Calculated properties

formula  space group  case  method  remark  result
Ga3Al2As4Sb  R3m, no. 160  -  r2SCANh  -  calculated Eg (direct) 0.884 eV
ZnBe2S3  Fdd2, no. 43  point defect Al_{Be}, Wyck. 8a, frac. coords. 0 0 0.5  r2SCAN with HSE06 band edges  further charges may be stable  (+/-) charge transition level above the VBM 3.91 eV; (+/-) charge transition level below the CBM 0.19 eV
Mg2Zn  I4/mcm, no. 140  -  r2SCAN meta-GGA  -  color coordinate L* 94; CIELAB red-green coordinate a* -1; CIELAB yellow-blue coordinate b* 1; CIE 1976 a,b chroma 1
LiNpI6  P-31m, no. 162  -  r2SCAN+rVV10  -  E above hull 91 meV atom⁻¹; cohesive energy 2.87 eV/atom; mass per unit volume 5.29 g/cm3; DFT+SOC formation energy -0.974 eV/atom